DFT results

AlMo3 [Pm-3m, No. 221]
functional: PET-OMat-S (machine-learned potential)
lowest optical phonon at the zone centre (negative if imaginary): 135.7 cm⁻¹